DFT results

Ba3CuTe2O9 (space group P-3m1) by r2SCAN meta-GGA -> energy above hull 52 meV/atom, cohesive energy 4.66 eV/atom, states at Fermi level 0.08 per eV per atom, unenhanced Sommerfeld coefficient 3.0 mJ/(mol K²), density 6.78 g/cm³, formation energy with spin-orbit coupling -1.974 eV/atom